Calculated properties

With r2SCAN with spin–orbit coupling, we obtain for TiMnCo2Rh2Al2 (space group P-4m2, No. 115) a MAE/V of 0.10 MJ/m³, an E_MAE of 0.022 meV per magnetic atom, a magnetocrystalline anisotropy field μ₀H_A of 0.46 T, a dimensionless magnetic hardness (κ) of 0.64, a BH_max limit of 63 kJ/m³ and a magnetization due to electron spin of 0.56 T.
With r2SCAN with spin–orbit coupling, we obtain for AgRuCl6 (space group R-3, No. 148) a MAE/V of 0.27 MJ/m³ and an E_MAE of 0.32 meV per magnetic atom.
With r2SCAN with spin–orbit coupling, we obtain for VNi12As3 (space group P4/mmm, No. 123) a MAE/V of 0.23 MJ/m³, an E_MAE of 0.031 meV per magnetic atom, a magnetocrystalline anisotropy field μ₀H_A of 2.7 T, a dimensionless magnetic hardness (κ) of 2.50, a BH_max limit of 9 kJ/m³ and a magnetization due to electron spin of 0.21 T.
With r2SCAN with spin–orbit coupling, we obtain for C10H10Cl4MnN2 (space group C2/c, No. 15) a MAE/V of 0.011 MJ/m³ and an E_MAE of 0.020 meV per magnetic atom.
With r2SCAN with spin–orbit coupling, we obtain for SrRuTaO6 (space group P312, No. 149) a MAE/V of 1.39 MJ/m³ and an E_MAE of 1.1 meV per magnetic atom.
Calculations on Co3Ni2Pt2 (space group C2/m) with r2SCAN with spin–orbit coupling yield a MAE/V of 3.36 MJ/m³, an E_MAE of 0.36 meV per magnetic atom, a magnetocrystalline anisotropy field μ₀H_A of 7.7 T, a dimensionless magnetic hardness (κ) of 1.87, a BH_max limit of 241 kJ/m³ and a magnetization due to electron spin of 1.10 T.
Calculations on V2RuIr (space group Immm) with r2SCAN with spin–orbit coupling yield a MAE/V of 0.47 MJ/m³ and an E_MAE of 0.079 meV per magnetic atom.
Calculations on Co2Rh2Pt (space group C2/m, No. 12) with r2SCAN with spin–orbit coupling yield a MAE/V of 6.28 MJ/m³, an E_MAE of 1.3 meV per magnetic atom, a magnetocrystalline anisotropy field μ₀H_A of 15 T, a dimensionless magnetic hardness (κ) of 2.60, a BH_max limit of 232 kJ/m³ and a magnetization due to electron spin of 1.08 T.